Within LDA, NiAl (space group R-3m, #166) is found to have a volume of the conventional unit cell (hexagonal axes, Z = 3) of 70.77 Å³.

MoW4Nb3 (space group I4/mmm, #139) was studied in PBEsol, where its volume of the conventional unit cell equals 517.7 Å³, its number of atoms in the cell equals 32 and its volume per atom equals 16.18 Å³.